Calculated properties

* titanite-type CaGe2O5 in C2/c, Ca vacancy: r²SCAN with HSE06 band edges emission width at 300 K (electron capture at charge -1) 0.72 eV
* monoclinic ZrO2 in P21/c, Si on O's site, site 4e at 0.43 0.17 0.66: r²SCAN with HSE06 band edges (remark: further charges may be stable) emission width at 300 K (hole capture at charge +2) 0.64 eV
* chalcopyrite Sb2SiZn, O_Sb center: r²SCAN+rVV10 with HSE06 band edges (remark: further charges may be stable) emission width at 300 K (hole capture at charge 0) 0.31 eV
* K2O5Si2 in Cc, #9, B_Si center, Wyckoff site 4a, x = 0.34, y = 0.48, z = 0.64: r²SCAN with HSE06 band edges emission width at 300 K (electron capture at charge 0) 0.92 eV
* petedunnite (CaZnSi2O6) in C2/c, Li on Zn's site: r²SCAN with HSE06 band edges (remark: further charges may be stable) emission width at 300 K (electron capture at charge 0) 0.80 eV
* CaO8V2Zr in I-4m2, #119, Cr_Zr center: r²SCAN with HSE06 band edges emission width at 300 K (electron capture at charge 0) 0.70 eV
* Mo2O9Zn3 in P21/m, #11, H_i center: r²SCAN with HSE06 band edges emission width at 300 K (hole capture at charge 0) 0.74 eV
* NaP15 in P-1, #2, Se_P center, 2i site at (0.11, 0.91, 0.35): r²SCAN+rVV10 with HSE06 band edges emission width at 300 K (hole capture at charge 0) 0.40 eV
* BaF4Mg in Cmc21, #36, Mg_i center: r²SCAN with HSE06 band edges (remark: further charges may be stable) emission width at 300 K (hole capture at charge +1) 0.90 eV
* beta-Ga2O3 in C2/m, Ti on Ga's site, site 4i at 0.34 0 0.19: HSE06 (remark: further charges may be stable) emission width at 300 K (hole capture at charge 0) 0.68 eV
* Al2CaO6Si in Cc, #9, Li_Ca center: r²SCAN with HSE06 band edges (remark: further charges may be stable) emission width at 300 K (electron capture at charge 0) 0.80 eV
* NaO8Ta3 in Ibam, #72, Ta_Na center: r²SCAN with HSE06 band edges (remark: further charges may be stable) emission width at 300 K (hole capture at charge +3) 0.67 eV
* O8ScSe2V in P21/c, #14, Sc_V center: r²SCAN with HSE06 band edges (remark: further charges may be stable) emission width at 300 K (hole capture at charge -2) 0.58 eV
* Ba3O6Y2 in I4/mmm, #139, N_O center, crystallographic site 4e, x/a = 0, y/b = 0, z/c = 0.3: r²SCAN with HSE06 band edges (remark: further charges may be stable) emission width at 300 K (electron capture at charge 0) 0.57 eV
* S4Sc2Zn thiospinel, S_i center: r²SCAN with HSE06 band edges emission width at 300 K (electron capture at charge +1) 0.38 eV
* O8V2W in Cm, #8, vanadium self-interstitial: r²SCAN with HSE06 band edges (remark: further charges may be stable) emission width at 300 K (hole capture at charge +4) 0.66 eV
* BaTe2 in I4/mcm, #140, Br_Te center: r²SCAN+rVV10 with HSE06 band edges emission width at 300 K (electron capture at charge 0) 0.33 eV
* Ga3AlP4 in P-43m, Ga vacancy: r²SCAN with HSE06 band edges emission width at 300 K (electron capture at charge -1) 0.27 eV
* BaMgO2 in Cmcm, #63, N_O center, crystallographic site 4c, frac. coords. [0, 0.69, 0.25]: r²SCAN with HSE06 band edges emission width at 300 K (hole capture at charge -1) 0.56 eV
* orthorhombic perovskite GaO3Y, V_Y center: r²SCAN with HSE06 band edges emission width at 300 K (electron capture at charge -2) 0.66 eV
* α-N4Si3, Al_Si center, crystallographic site 6c, frac. coords. [0.09, 0.83, 0.29]: r²SCAN with HSE06 band edges (remark: further charges may be stable) emission width at 300 K (electron capture at charge 0) 0.64 eV
* GeSi7 in P-43m, #215, V_Ge center: r²SCAN with HSE06 band edges emission width at 300 K (hole capture at charge -1) 0.21 eV
* Al5C3N in P63mc, Al vacancy, site 2b at 1/3 2/3 0.89: r²SCAN with HSE06 band edges (remark: further charges may be stable) emission width at 300 K (hole capture at charge -3) 0.43 eV
* BaCaO2 in Pnma, #62, K_Ba center: r²SCAN with HSE06 band edges (remark: further charges may be stable) emission width at 300 K (electron capture at charge 0) 0.52 eV
* OsSbSe in P21/c, #14, O_Se center: r²SCAN with HSE06 band edges (remark: further charges may be stable) emission width at 300 K (hole capture at charge -2) 0.31 eV
* GeO5Sr3 in P4/ncc, #130, Sb_Ge center: r²SCAN with HSE06 band edges emission width at 300 K (hole capture at charge -1) 0.59 eV
* As2S2Se in P21/c, #14, S_i center: r²SCAN+rVV10 with HSE06 band edges emission width at 300 K (electron capture at charge +1) 0.27 eV
* α-HgS, Ni_Hg center: r²SCAN+rVV10 with HSE06 band edges emission width at 300 K (hole capture at charge -1) 0.32 eV
* CaFe2O4-type O4Sc2Sr, Cl_O center, crystallographic site 4c, frac. coords. [0.29, 0.25, 0.84]: r²SCAN with HSE06 band edges (remark: further charges may be stable) emission width at 300 K (hole capture at charge 0) 0.57 eV
* brannerite-type O6V2Zn, Zn_i center: r²SCAN with HSE06 band edges (remark: further charges may be stable) emission width at 300 K (hole capture at charge +1) 0.49 eV
* 2H-MoS2 in P63/mmc, interstitial Co: r²SCAN+rVV10 with HSE06 band edges emission width at 300 K (hole capture at charge -1) 0.17 eV
* La5Li5N12Si4 in P-4b2, #117, Al_Si center: r²SCAN with HSE06 band edges (remark: further charges may be stable) emission width at 300 K (electron capture at charge 0) 0.48 eV